[HSE06] WH2Br6 in C2/c, no. 15: theoretical minimum direct energy gap = 1.31 eV
[HSE06] barium hexafluorohafnate in Cmme, no. 67: theoretical minimum direct energy gap = 9.58 eV, theoretical Eg^SOC = 9.44 eV, theoretical smallest same-k valence-to-conduction gap with SOC = 9.51 eV
[HSE06] C14H14O3S in P-1: theoretical minimum direct energy gap = 3.51 eV, theoretical Eg^SOC = 3.51 eV
[r2SCAN] BaMg2FeH8 in P-3m1, no. 164: theoretical minimum direct energy gap = 2.08 eV
[HSE06] lead monosulfide in Pnma, no. 62: theoretical minimum direct energy gap = 1.75 eV, theoretical Eg^SOC = 1.32 eV; vs experimental value: PbS (Fm-3m): band gap 0.42 eV (300 K); PbS (rocksalt, Fm-3m): smallest direct gap 0.41 eV (300 K)
[HSE06] disodium disilicate in I-4c2, no. 120: theoretical minimum direct energy gap = 5.46 eV
[HSE06] BiMnBr5 in C2/c, no. 15: theoretical minimum direct energy gap = 2.63 eV, theoretical Eg^SOC = 1.98 eV
[HSE06] FeTaTe3 in P21/m, no. 11: theoretical minimum direct energy gap = 0.47 eV
[HSE06] Ba3CaGe2O6 in P-3m1: theoretical minimum direct energy gap = 3.11 eV, theoretical Eg^SOC = 3.00 eV
[HSE06] C26H36N2O4 in P-1, no. 2: theoretical minimum direct energy gap = 3.49 eV, theoretical Eg^SOC = 3.49 eV
[r2SCAN] aluminum orthoniobate in Pbcn, no. 60: theoretical minimum direct energy gap = 3.31 eV
[HSE06] BaAl2Ti2O8 in P-3, no. 147: theoretical minimum direct energy gap = 6.59 eV, theoretical Eg^SOC = 6.57 eV
[r2SCAN0] tin hexaselenohypodiphosphate in P21/c, no. 14, lattice parameters and atomic positions from r2SCAN+rVV10: theoretical minimum direct energy gap = 2.69 eV; vs experimental value: band gap 1.73 eV (single crystal)
[HSE06] V2O3(OH) in Pm, no. 6: theoretical minimum direct energy gap = 1.82 eV
[r2SCAN] CdTi(PO4)2 in C2/m, no. 12: theoretical minimum direct energy gap = 2.62 eV
[r2SCAN] BaGeO3 in P-62m: theoretical minimum direct energy gap = 3.93 eV
[HSE06] PuHfF7 in P21, no. 4: theoretical minimum direct energy gap = 3.68 eV
[HSE06] Sr2CrF6 in P42/mnm, no. 136: theoretical minimum direct energy gap = 3.27 eV
[HSE06] SeF in P1, no. 1: theoretical minimum direct energy gap = 2.14 eV, theoretical Eg^SOC = 1.71 eV
[HSE06] C8H16N2O8S2 in P-1, no. 2: theoretical minimum direct energy gap = 4.74 eV, theoretical Eg^SOC = 4.72 eV
[r2SCAN+rVV10] TlBaSCl in R3m, no. 160: theoretical minimum direct energy gap = 3.01 eV, theoretical Eg^SOC = 2.86 eV
[HSE06] Na2Ca2NpO6 in C2/m, no. 12: theoretical minimum direct energy gap = 4.29 eV
[r2SCANh] TiTa2O4N2 in P-1, no. 2: theoretical minimum direct energy gap = 3.36 eV, theoretical Eg^SOC = 3.16 eV, ρ = 9.01 g/cm^3, signed distance to the hull of all other phases (positive above) = 31 meV per atom
[HSE06] TiNbSbO6 in P-1: theoretical minimum direct energy gap = 3.44 eV, theoretical Eg^SOC = 3.44 eV, theoretical smallest same-k valence-to-conduction gap with SOC = 3.44 eV
[HSE06] Ba2ZnBi2 in Ibam: theoretical minimum direct energy gap = 0.82 eV, theoretical Eg^SOC = 0.00 eV
[HSE06] Rb2CdOF2 in Immm, no. 71: theoretical minimum direct energy gap = 3.45 eV, theoretical Eg^SOC = 2.66 eV
[HSE06] Cs3BaMn2F9 in P-3m1, no. 164: theoretical minimum direct energy gap = 5.56 eV
[HSE06] Zn3Se2S in Cc, no. 9: theoretical minimum direct energy gap = 2.68 eV, theoretical Eg^SOC = 2.59 eV
[HSE06] Na2CuZnF6 in P21/c, no. 14: theoretical minimum direct energy gap = 4.10 eV
[PBE0] hexagonal terbium indate in P63cm, no. 185 (remark: 4f levels left out): theoretical minimum direct energy gap = 4.53 eV
[HSE06] La3CoO6 in Cmc21, no. 36: theoretical minimum direct energy gap = 3.32 eV
[r2SCAN] Pr6N3S4Br in Pnma, no. 62 (remark: 4f levels left out): theoretical minimum direct energy gap = 1.83 eV